Crystal & Space group & Functional & Remark & E$_{mix}$ (ref. NbCr$_{2}$ and NbMo$_{2}$, both Fd$\bar{3}$m) [meV per atom] \\
\hline
Nb$_{2}$CrMo$_{3}$ & No. 166 & optB88-vdW & doubtful: it includes the strain energy of another functional's geometry & 14.75 \\